## WO3 [P6mm]
r2SCAN meta-GGA results
magnetic moment per formula unit: 0.00 μB

## NiMn2OsO6 [P21/c]
r2SCAN+U results
total magnetic moment: 10.0 μB/formula unit

## Ag24CuP23S24 [Cm]
r2SCAN meta-GGA results
magnetic moment: 0.00 μB/formula unit

## UScMg2O6 [R3]
r2SCAN+U results
net moment per formula unit: 1.0 μB